formula; space group; method; cell volume [Å³]; number of atoms in the cell; volume per atom [Å³]
triclinic ordered LiScSi0.5Ge1.5O6; P1, No. 1; rigid-ion Morse (force field); 240.5; 20; 12.03